## NaHgVO4 (Imma, no. 74)
r²SCAN+U results
compression modulus: 60 GPa

## Y2TeSe2 (Immm, no. 71)
r²SCAN+rVV10 results
compression modulus: 44 GPa

## Y2NiSn (P21/m, no. 11)
DFT (r2SCAN) results
compression modulus: 75 GPa

## AgGaSiTe4 (I-4, no. 82)
r²SCAN+rVV10 results
compression modulus: 33 GPa

## Rb2Ce2S5 (Cmce, no. 64)
r²SCAN+rVV10 results
compression modulus: 46 GPa

## Ac2PoO2 (I4/mmm, no. 139)
DFT (r2SCAN) results
compression modulus: 63 GPa

## Ba3GaO (Pm-3m, no. 221)
DFT-LDA results
compression modulus: 41 GPa

## AlB2-type hafnium diboride (P6/mmm, no. 191)
PET-MAD, Reuss's bound at 300 K, on a structure that the potential relaxed and DFT didn't results
compression modulus: 171 GPa
lab value: bulk modulus = 222 GPa

## Ti3Cr2MnGe3 (Amm2, no. 38)
DFT (r2SCAN) results
compression modulus: 121 GPa

## Al2TaAsO8 (Cmmm, no. 65)
DFT (PBEsol) results
compression modulus: 224 GPa

## HfPdSi (Pnma, no. 62)
PET-OMAD-S (machine-learned potential) results
compression modulus: 165 GPa

## LiCrSi2O6 pyroxene (P21/c, no. 14)
r²SCAN+U results
compression modulus: 109 GPa

## Y3Pt2Zn (P4/mmm, no. 123)
DFT (r2SCAN) results
compression modulus: 96 GPa

## Fe3Ni4Al (I4/mmm, no. 139)
DFT (r2SCAN) results
compression modulus: 186 GPa

## CuIn31P31At (R3m, no. 160)
r²SCAN+rVV10 results
compression modulus: 69 GPa

## ZnHg3Se2STe (Pm)
DFT (PBEsol) results
compression modulus: 52 GPa